[r2SCAN+rVV10] orthorhombic Cs₂S₂ [Pbam]: shear modulus = 8 GPa, Young's modulus = 22 GPa
[r2SCAN] FeIrAl2 [Fm-3m]: shear modulus = 108 GPa, Young's modulus = 272 GPa
[r2SCAN] tetragonal Pt₂MgSc [P4/mmm]: shear modulus = 49.8 GPa, Young's modulus = 134 GPa, ν = 0.34, density ρ = 11.5 g/cm3, modulus of hydrostatic compression = 143 GPa, universal anisotropy index (5G_V/G_R + K_V/K_R − 6) = 2.2
[r2SCAN] Y2TiIr4Si3 [P-4m2]: shear modulus = 66.3 GPa, Young's modulus = 178 GPa, ν = 0.34, density ρ = 10.5 g/cm3, modulus of hydrostatic compression = 186 GPa, universal anisotropy index (5G_V/G_R + K_V/K_R − 6) = 0.28
[r2SCAN] pentlandite-type RhCo₈S₈: shear modulus = 71.1 GPa, Young's modulus = 177 GPa, ν = 0.25, density ρ = 5.81 g/cm3, modulus of hydrostatic compression = 116 GPa, universal anisotropy index (5G_V/G_R + K_V/K_R − 6) = 0.19
[r2SCAN] hexagonal Nb₃NiS₆ [P6₃22]: shear modulus = 63 GPa, Young's modulus = 153 GPa
[r2SCAN+rVV10] orthorhombic C₈H₈Cl₄N₄Zn [Cmcm]: shear modulus = 7.2 GPa, Young's modulus = 19.2 GPa, ν = 0.34, density ρ = 2.06 g/cm3, modulus of hydrostatic compression = 19.0 GPa, universal anisotropy index (5G_V/G_R + K_V/K_R − 6) = 1.9
[r2SCAN] trigonal MnY₆Ge₂S₁₄ [P3]: shear modulus = 30.3 GPa, Young's modulus = 78.6 GPa, ν = 0.30, density ρ = 4.03 g/cm3, modulus of hydrostatic compression = 61.0 GPa, universal anisotropy index (5G_V/G_R + K_V/K_R − 6) = 2.3 [observed: MnY6Ge2S14 (hexagonal, P63): density 4.11 g/cm³ (calculated from X-ray cell)]
[r2SCAN+rVV10] monoclinic C₈H₁₈Cu₂I₂N₂ [P2₁/c]: shear modulus = 4.1 GPa, Young's modulus = 10.9 GPa, ν = 0.34, density ρ = 2.57 g/cm3, modulus of hydrostatic compression = 10.2 GPa, universal anisotropy index (5G_V/G_R + K_V/K_R − 6) = 3.1
[PBEsol] MnFe3Al8 [P42/mnm]: shear modulus = 111.7 GPa, Young's modulus = 270 GPa
[r2SCAN+U] cubic Mn₂Sm₂O₇ [Fd-3m]: shear modulus = 112 GPa, Young's modulus = 282 GPa
[PBEsol] cubic Hf₃ScC₄ [Pm-3m]: shear modulus = 162 GPa, Young's modulus = 393 GPa
[r2SCAN+U] triclinic Cr₃Ti₄P₆O₂₄ [P-1]: shear modulus = 57.0 GPa, Young's modulus = 148 GPa, ν = 0.30, density ρ = 3.55 g/cm3, modulus of hydrostatic compression = 119 GPa, universal anisotropy index (5G_V/G_R + K_V/K_R − 6) = 1.0
[r2SCAN] orthorhombic ReWB [Ima2]: shear modulus = 185 GPa, Young's modulus = 477 GPa
[r2SCAN+rVV10] rhombohedral PdSrF₆ [R-3]: shear modulus = 9 GPa, Young's modulus = 24 GPa
[r2SCAN] tetragonal Sc₅NS₄ [I4/m]: shear modulus = 67.6 GPa, Young's modulus = 167 GPa, ν = 0.24, density ρ = 3.69 g/cm3, modulus of hydrostatic compression = 106 GPa, universal anisotropy index (5G_V/G_R + K_V/K_R − 6) = 0.32
[r2SCAN] orthorhombic AgLa₃O [Cmcm]: shear modulus = 18 GPa, Young's modulus = 50 GPa
[r2SCAN] rhombohedral Rh₄ZrMgSc₂ [R-3m]: shear modulus = 64.8 GPa, Young's modulus = 170 GPa, ν = 0.31, density ρ = 7.81 g/cm3, modulus of hydrostatic compression = 152 GPa, universal anisotropy index (5G_V/G_R + K_V/K_R − 6) = 0.01
[r2SCAN] TbFeAl [Amm2]: shear modulus = 52 GPa, Young's modulus = 129 GPa
[r2SCAN] monoclinic In₂MgCa₂ [C2/m]: shear modulus = 18.1 GPa, Young's modulus = 46.5 GPa, ν = 0.28, density ρ = 3.81 g/cm3, modulus of hydrostatic compression = 34.8 GPa, universal anisotropy index (5G_V/G_R + K_V/K_R − 6) = 1.6
[r2SCAN] monoclinic HfSc₅N₄ [C2/m]: shear modulus = 109 GPa, Young's modulus = 264 GPa
[r2SCAN] TaMn2Ga5 [I4/mmm]: shear modulus = 63.1 GPa, Young's modulus = 160 GPa, ν = 0.27, density ρ = 9.03 g/cm3, modulus of hydrostatic compression = 112 GPa, universal anisotropy index (5G_V/G_R + K_V/K_R − 6) = 0.43
[r2SCAN] rhombohedral CdBiO₃ [R3]: shear modulus = 38 GPa, Young's modulus = 104 GPa
[r2SCAN] monoclinic Mo₅Bi₁₄O₃₆ [C2]: shear modulus = 33.3 GPa, Young's modulus = 86.8 GPa, ν = 0.30, density ρ = 7.92 g/cm3, modulus of hydrostatic compression = 73.0 GPa, universal anisotropy index (5G_V/G_R + K_V/K_R − 6) = 0.38